r2SCAN+U shifted to the HSE06 gap gives AgCrF6 in P-1, #2 a calculated absorption onset relative to the band gap of 0.11 eV, a direct absorption onset at α = 10 μm⁻¹ of 2.73 eV, a linear absorption coefficient (direct transitions, 589 nm) of 0.00 per μm and an ideal PCE at 0.5 μm absorber thickness (direct transitions only) of 10.5 %.
r2SCAN+rVV10 shifted to the HSE06 gap gives CeBr2Cl2 in P2/c, #13 a calculated absorption onset relative to the band gap of 0.07 eV, a direct absorption onset at α = 10 μm⁻¹ of 2.37 eV, a linear absorption coefficient (direct transitions, 589 nm) of 0.00 per μm and an ideal PCE at 0.5 μm absorber thickness (direct transitions only) of 17.2 %.
r2SCAN+U+rVV10 shifted to the HSE06 gap gives WTeBr9 in P21/m, #11 a calculated absorption onset relative to the band gap of 0.13 eV, a direct absorption onset at α = 10 μm⁻¹ of 2.44 eV, a linear absorption coefficient (direct transitions, 589 nm) of 9.4 per μm and an ideal PCE at 0.5 μm absorber thickness (direct transitions only) of 26.0 %.
r2SCAN+U shifted to the HSE06 gap predicts that Li6Co2O7 in P-1, #2 has a calculated absorption onset relative to the band gap of 0.11 eV, a direct absorption onset at α = 10 μm⁻¹ of 2.63 eV, a linear absorption coefficient (direct transitions, 589 nm) of 0.00 per μm and an ideal PCE at 0.5 μm absorber thickness (direct transitions only) of 12.1 %.